* Mn1 O6 V3 (space group R3): r2SCAN+rVV10 volume of the unit cell (hexagonal axes, 30 atoms) 299.4 Å³
* B1 MgS: WC volume of the unit cell 139.9 Å³, number of formula units Z 4
* Hf1 Mo1 Se8 Ti2 (space group Cm): r2SCAN+rVV10 volume of the unit cell 540.6 Å³, number of formula units Z 2
* U2 Zr1 (space group P6/mmm): LAK volume of the unit cell 65.34 Å³, number of formula units Z 1, volume per atom 21.78 Å³